Q: What does r2SCAN meta-GGA give for Sc7O6N in R-3?
A: The cell volume V (hexagonal axes, Z = 3) is 464.9 Å³.

Task: estimate the r2SCAN meta-GGA result for TiV3N in P4/mmm.
Answer: cell volume V 62.72 Å³ and number of atoms in the cell 5

Task: estimate the DFT (PBE) result for Cd5SSe2Te2 in Cm.
Answer: unit cell volume 628.2 Å³, number of formula units Z 2 and volume per atom 31.41 Å³

Task: estimate the r2SCAN meta-GGA result for VMoReN3 in R-3m.
Answer: cell volume V (hexagonal axes, 36 atoms) 349.9 Å³